First-principles data

formula; symmetry; method; mass density [g/cm³]; energy relative to competing phases [meV per atom]; cohesive energy Ec [eV per atom]
thallium magnesium fluoride (TlMgF₃); Fd3̄m; r2SCAN; 6.32; 43; 4.31